Simulation summary

According to r²SCAN+SOC, Nb2Li8O9 [P-1, #2] has a valence spin splitting of 0.00 meV, a valence spin splitting coefficient α of 0.00 eV Å, a conduction spin splitting of 0.00 meV and a conduction spin splitting coefficient α of 0.00 eV Å.

According to r²SCAN, Lu4SiSe3 [I4/mmm, #139] has a formation energy of -1.66 eV per atom.